Computed values

Task: estimate the r2SCAN result for Ti₃O₅(SeO₃) in P1, No. 1.
Answer: mean electron mass 2.20 electron masses

Task: estimate the r2SCAN+U result for Li₃V₂F₈ in P2₁/c, No. 14.
Answer: spin polarisation of current 100 %

Task: estimate the r2SCAN+rVV10 result for Ba₄BiAsI₂ in P2/m, No. 10.
Answer: mean electron mass 0.43 electron masses

Q: What does rVV10 give for ScInS₃ in P2₁/m, No. 11?
A: The energy of formation is -1.31 eV per atom.

Q: What does r2SCAN give for CsBeCrS₃ in Cmcm, No. 63?
A: The largest spin moment within a sphere is 2.80 μB, the mean spin splitting in the top 1 eV of filled states is 0.014 eV, the mean spin splitting in the bottom 1 eV of empty states is 0.003 eV and the best other order less best altermagnet is 0.0 meV per magnetic atom.

Task: estimate the r2SCAN result for Sn4GeTe5 in I4 (+1% biaxial strain in the (001) plane).
Answer: lattice constant a 10.06 Å, lattice constant c 6.375 Å, density 6.102 g/cm³, mean distance to the nearest neighbour 2.963 Å, shortest distance from Te to its first shell of neighbours 2.764 Å and longest distance from Te to its first shell of neighbours 3.610 Å

Q: What does r2SCAN+U+rVV10 give for TlCuMnCl6 in C2?
A: The energy above hull is 80 meV/atom, the density is 3.77 g/cm³ and the formation energy with spin-orbit coupling is -1.016 eV/atom.

Task: estimate the HSE06 result for the random-alloy phase of Cu₂MgSiSe₀.₄₁₇S₃.₅₈₃ in Pmn2₁, No. 31.
Answer: computed band gap with spin-orbit coupling 2.95 eV and computed gap bowing 0.09 eV

Task: estimate the r2SCAN+rVV10 result for Rb₂PbTh₂Te₆ in C2/m, No. 12.
Answer: rms displacement along one axis at 298 K (Rb) 0.162 Å, rms displacement along one axis at 298 K (Pb) 0.146 Å, rms displacement along one axis at 298 K (Th) 0.117 Å and rms displacement along one axis at 298 K (Te) 0.129 Å

Q: What does HSEsol give for WMoTe4 in R3m?
A: The computed band gap is 1.27 eV.

Q: What does r2SCAN + spin-orbit coupling give for electrons in La2PdS3 in C2/c?
A: The highest power factor over relaxation time (300 K) is 3.1 ×10¹⁰ W/(m K² s), the highest power factor over relaxation time (600 K) is 8.7 ×10¹⁰ W/(m K² s) and the highest power factor over relaxation time (900 K) is 15 ×10¹⁰ W/(m K² s).

Q: What does r2SCAN+rVV10 give for NaTl2AgI4 in P2/m?
A: The mean Bader basin volume (Na) is 10.0 Å³, the mean Bader basin volume (Tl) is 33.1 Å³, the mean Bader basin volume (Ag) is 21.9 Å³ and the mean Bader basin volume (I) is 46.4 Å³.

Q: What does r2SCAN give for NiIrP in P4/nmm, No. 129?
A: The density is 11.87 g/cm³, the energy above competing phases is 26 meV/atom, the cohesive energy is 5.53 eV/atom and the states at Fermi level is 0.35 per eV per atom.

Q: What does r2SCAN give for Cd2Sn2SeTe3 in R3m?
A: The volume is 28.8 Å³ per atom.

Q: What does vdW-DF-cx give for ZnTl2 in I4/mcm?
A: The lowest optical phonon at the zone centre (negative if imaginary) is 44.25 cm⁻¹.

Task: estimate the r2SCAN result for Ag₂CdO₄ in I4₁/amd, No. 141 (for T = 600 K).
Answer: cubic forces at classical thermal displacements percent of harmonic 26, four phonon percent of heat carrying phonons scattering 16 and tunnelling percent of conductivity 11